{"formula": "Fr2SrP2O7", "sg": "C2/c", "xc": "DFT (r2SCAN)", "energy above hull [meV/atom]": 0.0, "density [g/cm³]": 5.47, "formation energy with spin-orbit coupling [eV/atom]": -2.683}
{"formula": "TlTmGeCl6", "sg": "P312", "xc": "r²SCAN+rVV10", "remark": "4f levels left out", "energy above hull [meV/atom]": 37, "density [g/cm³]": 4.05, "formation energy with spin-orbit coupling [eV/atom]": -1.751}
{"formula": "Sr2VS4", "sg": "Pnn2", "xc": "r²SCAN+rVV10", "energy above hull [meV/atom]": 92, "cohesive energy [eV/atom]": 4.80, "density [g/cm³]": 3.31}
{"formula": "LuNpO4", "sg": "P4/mmm", "xc": "DFT (r2SCAN)", "energy above hull [meV/atom]": 47, "cohesive energy [eV/atom]": 6.92, "density [g/cm³]": 10.78, "formation energy with spin-orbit coupling [eV/atom]": -3.600}
{"formula": "C6H10CuN8O6", "sg": "P-1", "xc": "r²SCAN+rVV10", "energy above hull [meV/atom]": 8, "cohesive energy [eV/atom]": 4.79, "density [g/cm³]": 2.12}
{"formula": "MgSc2HfN4", "sg": "P2/m", "xc": "DFT (r2SCAN)", "energy above hull [meV/atom]": 28, "cohesive energy [eV/atom]": 6.31, "density [g/cm³]": 6.44, "formation energy with spin-orbit coupling [eV/atom]": -1.902}
{"formula": "Cs2PtF6", "sg": "P-3m1", "xc": "DFT (r2SCAN)", "energy above hull [meV/atom]": 0.0, "cohesive energy [eV/atom]": 3.77, "density [g/cm³]": 5.67, "formation energy with spin-orbit coupling [eV/atom]": -2.420}
{"formula": "KU(PO4)2", "sg": "R-3", "xc": "r²SCAN+U", "energy above hull [meV/atom]": 10, "density [g/cm³]": 4.23}
{"formula": "MnPdRuO6", "sg": "C2/c", "xc": "r²SCAN+U", "energy above hull [meV/atom]": 98, "density [g/cm³]": 6.28}
{"formula": "CsCrF4", "sg": "P-62m", "xc": "r²SCAN+U", "energy above hull [meV/atom]": 0.0, "density [g/cm³]": 4.19}
{"formula": "RbF·H2O", "sg": "Pnma", "xc": "DFT (r2SCAN)", "energy above hull [meV/atom]": 0.0, "cohesive energy [eV/atom]": 3.63, "density [g/cm³]": 2.94}